Simulation summary

| Formula | Space group | Method | Result |
|---|---|---|---|
| cubic MnO₄V₂ | Fd3̄m | r2SCAN | unit cell volume 607.6 Å³; number of atoms in the cell 56; volume per atom 10.85 Å³ |
| trigonal AlGaPSe | P3̄m1 | optB86b-vdW | unit-cell volume (Z = 2) 182.6 Å³ |
| BeTe | F-43m | r²SCAN+SOC | cell volume V 181.1 Å³; number of formula units Z 4; volume per atom 22.63 Å³ |
| orthorhombic CaN₃Os | Cmcm | r2SCAN | cell volume 275.0 Å³; number of formula units Z 4; volume per atom 13.75 Å³ |
| orthorhombic IrMgSn | Fddd | r2SCAN | volume of the conventional unit cell (Z = 16) 933.6 Å³; volume per atom 19.45 Å³ |
| hexagonal C₃Ca₃Se | P6̄m2 | SevenNet-l3i5 (machine-learned potential) | conventional cell volume 134.7 Å³; number of atoms in the cell 7 |
| hexagonal Cd₂MgSe₃ | P6₃mc | PET-OMat-S+D3(BJ) (machine-learned potential) | cell volume (12 atoms) 333.0 Å³ |
| Ti3AuC | Pm-3m | rSCAN | cell volume V (Z = 1) 72.10 Å³ |
| tetragonal Ba₃O₉RaSr | P4/nmm | r2SCAN | volume of the unit cell 478.2 Å³; number of atoms in the cell 28; volume per atom 17.08 Å³ |
| MnCo2Pd9 | P4/mmm | HSE03 | conventional cell volume 177.6 Å³; number of formula units Z 1; volume per atom 14.80 Å³ |
| monoclinic AlIn₂P₃ | Cc | r2SCAN | cell volume 571.9 Å³; number of formula units Z 4 |
| monoclinic B₁₆Ni₇O₃₂Zn | C2 | r²SCAN+U | volume of the conventional unit cell (Z = 2) 862.4 Å³; volume per atom 7.700 Å³ |
| Co2HfSi2 | I4/mmm | PET-OMat-S (machine-learned potential) | unit-cell volume (Z = 2) 133.6 Å³ |
| orthorhombic CoIrNiTa | Pmmm | r2SCAN | unit cell volume 52.13 Å³; number of formula units Z 1 |
| tetragonal Mg₂O₆SnZr | P4/mmm | AM05 | volume of the conventional unit cell (Z = 1) 132.7 Å³; volume per atom 13.27 Å³ |
| tetragonal AuSi₂Y₂ | P4/mbm | r2SCAN | unit cell volume (10 atoms) 203.3 Å³; volume per atom 20.33 Å³ |
| triclinic As₂₄EuGe₁₆P₈Zn₁₅ | P1 | r2SCAN | unit cell volume 1419 Å³; number of atoms in the cell 64; volume per atom 22.17 Å³ |
| Al9As8N | P1 | r2SCAN | cell volume (54 atoms) 1135 Å³; volume per atom 21.02 Å³ |
| trigonal As₆Ga₅In | P3m1 | PBEsol | unit cell volume (12 atoms) 283.5 Å³ |
| monoclinic BCoO₆W | P2₁/m | r²SCAN+U | conventional cell volume 254.0 Å³; number of formula units Z 2; volume per atom 14.11 Å³ |
| Ca3HgF8 | Pm-3m | r2SCAN | unit cell volume 163.8 Å³; number of formula units Z 1 |
| shandite-type Co₃S₂Sn₂ | - | LDA | unit cell volume (hexagonal axes, Z = 3) 309.0 Å³ |
| monoclinic GeN₆Si₂Zn₃ | C2/m | PBEsol | volume of the conventional unit cell 213.1 Å³; number of formula units Z 2 |
| Sr2VMoO6 | I4/mmm | r²SCAN+U | cell volume (40 atoms) 489.2 Å³; volume per atom 12.23 Å³ |